Simulation summary

Compound & Space group & Theory & Result \\
\hline
MnCo$_{2}$Ga$_{4}$ & #123 & DFT-r2SCAN & second-order elastic constant C$_{11}$ 227 GPa; second-order elastic constant C$_{12}$ 23.2 GPa; second-order elastic constant C$_{13}$ 80.8 GPa; second-order elastic constant C$_{33}$ 167 GPa; second-order elastic constant C$_{44}$ 97.3 GPa; second-order elastic constant C$_{66}$ 31.9 GPa \\
YAuZn$_{11}$ & #12 & DFT-r2SCAN & second-order elastic constant C$_{11}$ 148 GPa; second-order elastic constant C$_{12}$ 70.2 GPa; second-order elastic constant C$_{13}$ 69.4 GPa; second-order elastic constant C$_{22}$ 159 GPa; second-order elastic constant C$_{23}$ 73.0 GPa; second-order elastic constant C$_{33}$ 164 GPa \\
MgNiPt2O6 & Cmmm & r2SCAN+U & second-order elastic constant C$_{11}$ 356 GPa; second-order elastic constant C$_{12}$ 136 GPa; second-order elastic constant C$_{13}$ 113 GPa; second-order elastic constant C$_{22}$ 409 GPa; second-order elastic constant C$_{23}$ 166 GPa; second-order elastic constant C$_{33}$ 381 GPa \\